formula, space group, method, remark, result
H1 Ta2, P42, r²SCAN, -, total magnetic moment 0.00 μB per formula unit
KNa2BiO4, P2/c, r²SCAN+rVV10, -, magnetic moment per formula unit 0.00 μB
Bi11 Cs1 Fe12 Mo1 O38, Imm2, r²SCAN+rVV10, -, magnetic moment 0.00 μB/formula unit
Re1 Ru2 Si1, Fm-3m, PBEsol, another spin order may be lower, net moment 1.06 μB/formula unit
Cr2 Mo4 Nb8 O7, P4/mmm, r²SCAN, -, net magnetic moment 0.00 μB per formula unit
Ce1 Li4 S8 Sc3, R-3m, r²SCAN, -, total spin moment per formula unit 1.00 μB
Be3BAs4, I-42m, r²SCAN, -, magnetic moment 0.00 μB per formula unit
Co4 Fe3 Sn1, P4/mmm, PBEsol, -, total spin moment 14.22 μB/formula unit
CaNb2O4, Pbcm, r²SCAN, -, net moment 0.00 μB/formula unit
Ni3 Rh1, Pm-3m, r²SCAN+SOC, -, magnetic moment per formula unit 3.42 μB
Ag1 Er1 Te2, P-421m, r²SCAN+rVV10, 4f moments left out, magnetic moment 0.00 μB per formula unit
As2 Ra1 Sn1, I4/mcm, r²SCAN+rVV10, -, magnetic moment 0.00 μB/formula unit
rock-salt NiO, -, revPBE, in its own antiferromagnetic order, net moment per formula unit 0.00 μB
AgNiCrF6, R3, PBE, -, total spin moment 5.00 μB/formula unit
MoCrB4, P63mc, r²SCAN, -, net magnetic moment per f.u. 0.00 Bohr magnetons
Fe1 Ru3, Pm-3m, r²SCAN, doubtful; other calculations of this phase find no net moment, net magnetic moment per f.u. 0.95 Bohr magnetons